First-principles data

Formula	Symmetry	Method	Result
CaAl2Si2-type As2BaCd2	-	LDA	conventional cell volume 129.4 Å³; number of formula units Z 1
SSeZr	F-43m, #216	r2SCAN+rVV10	volume of the unit cell (48 atoms) 1188 Å³
C2Co3Mg2Ni3	P-4m2, #115	LDA	cell volume V (Z = 1) 102.5 Å³
Zn2MoO5	Pnma	r²SCAN	volume of the unit cell 431.7 Å³; number of atoms in the cell 32